Simulation summary

formula  space group  case  method  PBE0 bandgap (20% HF exchange) [eV]
SrCa2Mg6N6  P-31m  share: 20  PBE0 with 20% exact exchange  3.41